amorphous SbSe₃ by r²SCAN+rVV10 -> c_v (harmonic, 100 K) 0.211 J/(g K), c_v (harmonic, 150 K) 0.242 J/(g K), c_v (harmonic, 200 K) 0.257 J/(g K), c_v (harmonic, 250 K) 0.264 J/(g K), c_v (harmonic, 300 K) 0.268 J/(g K), c_v (harmonic, 400 K) 0.272 J/(g K)